α-MgH₂, at 3 GPa; r²SCAN; volume change -5.045 %